Calculated properties

Stillinger-Weber (force field) run on S1 Se4 Te1 Zn6 [No. 21] finished: shear modulus (Hill average) = 31.08 GPa, Young's modulus (Hill average) = 81.38 GPa, Poisson's ratio (Hill average) = 0.309, longitudinal speed of sound in a polycrystal = 4.670 km/s, transverse speed of sound in a polycrystal = 2.455 km/s, elastic Debye temperature = 286.2 K
HSE06 + SOC run on ordered SnTe0.2Se0.8 [No. 12], hole-type charge carriers finished: highest power factor over relaxation time (300 K) = 21 ×10¹⁰ W/(m K² s), highest power factor over relaxation time (600 K) = 59 ×10¹⁰ W/(m K² s), highest power factor over relaxation time (900 K) = 95 ×10¹⁰ W/(m K² s)
DFT-r2SCAN run on Cr1 Fe3 Ru4 [No. 123] finished: largest atomic moment = 3.29 μB, magnetisation = 0.00 T, size of the spin polarisation at Fermi level = 0.00 %
DFT-r2SCAN run on pyrite-type NiSe2 [Pa-3] finished: electrons per atom (filled shells, Ni 3d) = 8.6, band centre from the valence band top (filled shells, Ni 3d) = -2.80 eV, electrons per atom (filled shells, Se 4p) = 4.4, band centre from the valence band top (filled shells, Se 4p) = -4.15 eV
DFT-r2SCAN run on Ni2 Si6 Ti1 [No. 71], (010) plane strained biaxially by +1% finished: density of states within about 0.2 eV of the Fermi level = 0.427 states/eV per atom, energy relative to the unstrained cell = 1.561 meV/atom, mean in-plane stress, positive in tension = 1.739 GPa
DFT-r2SCAN run on β-Si3N4 [No. 176], complex of an O interstitial and a C-for-Si substitution (remark: C_Si–O_i(0) can rearrange into a lower defect; C_Si–O_i can rearrange into a lower defect) finished: transition level above valence band (0/-2) = 1.94 eV
r2SCAN+U+rVV10 run on Br8 Fe2 H1 [No. 12] finished: volume = 30 Å³/atom
DFT-HSE06 run on Nb1 Pd2 V1 [No. 123], fixed TaNbPd2 cell finished: density of states within about 0.2 eV of the Fermi level = 0.651 states/eV per atom, mean Fermi velocity = 4.855 10⁵ m/s
DFT-r2SCAN run on Na2 S4 Sb1 Sm1 [No. 10] finished: formation energy = -1.4 eV/atom
DFT-r2SCAN run on Au4 Ca3 In4 [No. 71] finished: states at the Fermi level per eV per atom of its element (Ca 3d) = 0.39, states at the Fermi level per eV per atom of its element (Au 5d) = 0.060, states at the Fermi level per eV per atom of its element (In 5s) = 0.062, states at the Fermi level per eV per atom of its element (In 5p) = 0.47
r2SCAN+rVV10 run on amorphous Hf53Sr47 oxide (remark: a learned potential made the glass; this method failed its lab check; its conductivities tend to be low) finished: Allen-Feldman thermal conductivity (600 K) = 0.743 W/(m K)
DFT-r2SCAN run on H7 Rh1 Sr4 [No. 12] finished: site moments (Rh) = -0.09 μB
DFT-r2SCAN run on Mo4Co3Si5 [Amm2] finished: mean linear thermal expansion at 300 K in the full quasi-harmonic approximation by r2SCAN = 8.2 10⁻⁶/K, share of the positive part of the expansion at 300 K that modes with a negative Grüneisen parameter cancel, by r2SCAN = 0.00 %
DFT-r2SCAN run on Al1 Ca3 N3 [No. 14] finished: rms displacement at 298 K (Ca, a) = 0.085 Å, rms displacement at 298 K (Ca, b) = 0.087 Å, rms displacement at 298 K (Ca, c) = 0.088 Å, rms displacement at 298 K (Al, a) = 0.067 Å, rms displacement at 298 K (Al, b) = 0.066 Å, rms displacement at 298 K (Al, c) = 0.064 Å
r2SCAN + SOC run on As4 Be1 Cd1 Sn2 [No. 82], hole-type charge carriers (remark: The undoped crystal's own electrons and holes change the coefficient by 10 μV/K or more up to 10¹⁸ per cm³ at 600 K and up to 10¹⁹ at 900 K, and the second set's often at heavier doping and lower temperature too. Those values, of which some even have their sign reversed, hang on the gap, and on giving electrons and holes the same relaxation time. r2SCAN usually makes a gap too narrow. HSE06 gives these bands a gap of 0.77 eV) finished: highest power factor over relaxation time (300 K) = 8.0 ×10¹⁰ W/(m K² s), highest power factor over relaxation time (600 K) = 30 ×10¹⁰ W/(m K² s), highest power factor over relaxation time (900 K) = 58 ×10¹⁰ W/(m K² s)
DFT-r2SCAN run on Cr1 In5 Y1 [No. 123] finished: formation energy = -0.3 eV/atom